DFT results

We ran DFT (r2SCAN) on Pb3MgHg2Te6 [Cmmm] and found that its unit cell volume (24 atoms) is 755.6 Å³.

We ran DFT (r2SCAN) on Hg4CdSeTe4 [R3m] and found that its unit-cell volume (hexagonal axes) is 1028 Å³ and its number of formula units Z is 3.

We ran DFT (PBE) on orthorhombic magnesium silicon nitride [Pna21] and found that its unit cell volume (Z = 4) is 173.7 Å³ and its volume per atom is 10.86 Å³.

We ran DFT (PBEsol) on ScNbGa2 [Pmm2] and found that its volume of the unit cell (Z = 1) is 70.95 Å³.

We ran r2SCAN+rVV10 on Ge2SiP4 [R-3] and found that its unit cell volume (hexagonal axes) is 1537 Å³ and its number of atoms in the cell is 84.

We ran PET-OMat-S (machine-learned potential) on ScAlN2 [R-3m] and found that its cell volume (hexagonal axes) is 119.9 Å³, its number of formula units Z is 3 and its volume per atom is 9.990 Å³.

We ran DFT (r2SCAN) on Zn2AlIn3O8 [R-3m] and found that its unit cell volume (hexagonal axes) is 499.3 Å³ and its number of formula units Z is 3.

When TiCoGa4Al [P4/mmm] is calculated with BEEF-vdW, the volume of the unit cell (Z = 1) is 109.1 Å³ and the volume per atom is 15.59 Å³.